First-principles data

PdIrO<sub>4</sub> [Cmmm, No. 65] was studied in r2SCAN meta-GGA, where its average volume per atom equals 10.8 Å3/atom. BiAuK<sub>2</sub> [Cmcm, No. 63] was studied in r2SCAN meta-GGA, where its bulk modulus K equals 17 GPa. Within r2SCAN+rVV10, PuHgKS<sub>3</sub> [Cmcm, No. 63] is found to have a saturation magnetization of 0.37 T. Within r2SCAN+rVV10, glassy germanium-selenium-sulfur (16 at.% Ge, 57 at.% Se and 27 at.% S) (remark: a learned potential made the glass) is found to have a mean Born effective charge of germanium of 2.44 e, a mean Born effective charge of sulfur of -0.87 e and a mean Born effective charge of selenium of -0.28 e. SnIn<sub>2</sub>CdAs<sub>4</sub> [I-42m, No. 121] was studied in HSE06 hybrid DFT, where its calculated direct band gap equals 0.34 eV. A vacant Al site (Va<sub>Al</sub>) in Al<sub>3</sub>GaP<sub>4</sub> [P-43m, No. 215] was studied in HSE06 hybrid DFT, where its (-2/-3) triple acceptor level above the valence band equals 1.68 eV and its (-2/-3) triple acceptor level below the conduction band equals 0.63 eV. Within r2SCAN+SOC, Bi<sub>2</sub>AgSe<sub>3</sub>Cl [P2<sub>1</sub>/m, No. 11] (remark: The undoped crystal's own electrons and holes change the coefficient by 10 μV/K or more up to 10¹⁸ per cm³ at 600 K and up to 10¹⁹ at 900 K, and the second set's often at heavier doping and lower temperature too. Those values hang on the gap, and on giving electrons and holes the same relaxation time. r2SCAN usually makes a gap too narrow. HSE06 gives these bands a gap of 0.81 eV) is found to have a Seebeck coefficient S of the undoped material at 300 K along the principal axis of lowest conductivity of 256 uV/K, a Seebeck coefficient S of the undoped material at 600 K along the principal axis of lowest conductivity of 202 uV/K and a Seebeck coefficient S of the undoped material at 900 K along the principal axis of lowest conductivity of 206 uV/K. Ga<sub>2</sub>Ag<sub>6</sub>Ba [P4/mmm, No. 123] was studied in r2SCAN meta-GGA, where its mean Ba Bader volume equals 26.6 Å³, its mean Ag Bader volume equals 19.9 Å³ and its mean Ga Bader volume equals 20.5 Å³. Within r2SCAN+D3(BJ), CdI2-type VI<sub>2</sub> is found to have a softest optical mode frequency at q = 0 (negative if unstable) of 90.49 cm^-1. Zr<sub>3</sub>ScN<sub>4</sub> [Pm-3m, No. 221] was studied in r2SCAN meta-GGA, where its r.m.s. velocity on the Fermi surface equals 9.97 10⁵ m/s, its ω<sub>p</sub>,a equals 7.64 eV, its unscreened plasma frequency along b equals 7.64 eV and its plasma frequency along the c axis equals 7.64 eV. Al<sub>2</sub>Cd<sub>2</sub>ZnSe<sub>6</sub> [P1, No. 1] was studied in GGA-PBEsol, where its average volume per atom equals 25.7 Å3/atom. OsK<sub>2</sub>Br<sub>6</sub>(110) [C2/m, No. 12] (11.7-Å-thick slab) was studied in mBEEF, where its surface ionization energy equals 5.74 eV. Within r2SCAN meta-GGA, Zr2CBi [P63/mmc] is found to have a main component V<sub>zz</sub> of the EFG tensor at Zr of 3.60 ×10²¹ V/m², an asymmetry parameter η of the Zr EFG tensor of 0.00, a magnitude of C<sub>Q</sub>(Zr) of 15.3 MHz, a highest ν<sub>NQR</sub>(Zr) of 4.60 MHz, a main component V<sub>zz</sub> of the EFG tensor at C of 0.13 ×10²¹ V/m² and an asymmetry parameter η of the C EFG tensor of 0.00. Within PET-OMAD-S (machine-learned potential), RhVNb<sub>2</sub> [P4/mmm, No. 123] is found to have a softest optical mode frequency at q = 0 (negative if unstable) of 114.5 cm^-1. Al<sub>2</sub>PAs [R3m, No. 160] (+2.25% biaxial strain parallel to (0001)) was studied in HSE06 hybrid DFT, where its calculated band gap equals 2.07 eV. Within HSE06 hybrid DFT, BaSi4O9 [P321] is found to have a calculated direct band gap of 6.45 eV and a calculated electronic band gap E<sub>g</sub> with SOC included of 6.45 eV.